Simulation summary

[PBEsol] (110) In3Se4 surface (C2/m), d_slab = 11.4 Å: work function φ = 4.64 eV